DFT results

[r2SCAN] ZnInGaGeAs₄ [Pc], (210) slab: surface energy = 0.58 J/m^2
[r2SCAN] Ba2ZnTeO6 [Fm-3m], (100) surface, ending in ZnTeO4 over O, from the bulk band edges: surface IP = 6.78 eV
[r2SCAN] Ti₃Ta₂Co₂ [C2/m]: Fermi-level density of states = 0.59 per eV per atom
[r²SCAN+rVV10] Pb(SeH)I [P6₃mc]: electron effective mass m_n* (density of states) = 0.78 m_0, electron effective density of states (Nc) at 300 K = 1.7e+19 per cm³, gap to the next-higher conduction band = 0.00 eV, effective mass (holes) = 1.1 m_0, hole density-of-states effective mass = 2.9 m_0, effective density of states in the valence band at 300 K = 1.2e+20 per cm³
[r²SCAN+rVV10] MnAs₂Te₄ [C2/m]: shortest As–Te bond length = 2.64 Å, shortest Mn–Te bond length = 2.80 Å
[r²SCAN+rVV10] C₁₄H₂₂Cd₂N₆O₁₂ [P1̄]: incompressibility = 21 GPa
[r2SCAN] SrCa₂LaAu₄ [R3̄m], (011̄2) slab, outermost layer 2 Au, subsurface SrLa: electron work function = 3.21 eV
[r²SCAN with HSE06 band edges] Cu₂MgSiSeS₃ [Cm], hydrogen interstitial (Hᵢ), in the growth limit that most favours this defect: energy of formation for net charge +1 with the electron chemical potential at the VBM = 0.89 eV, energy of formation for net charge 0 with the electron chemical potential at the VBM = 1.90 eV, energy of formation for net charge -1 with the electron chemical potential at the VBM = 3.27 eV
[PBEsol] Mg₂LaZn₂ [I4/mmm], -2% equibiaxial strain in (110): average volume per atom = 21.8 Å³ per atom
[r²SCAN+rVV10] LaVSb3 [Pbcm]: shortest V–Sb bond length = 2.76 Å, closest Sb–Sb contact distance = 3.06 Å, shortest La–Sb bond length = 3.31 Å
[r2SCAN] Nb₂CP [P6₃/mmc], (101̄0) slab, outermost layer P (out of Nb₂P), subsurface 2 Nb (out of Nb₂P) and 2 C: surface energy = 1.91 J/m^2
[r2SCAN] Ca4AuCu [I422], +2% biaxial strain in the (001) plane, other dimensions held: wavenumber of the lowest-lying optical phonon at the Brillouin zone centre (negative if imaginary) = -45.60 1/cm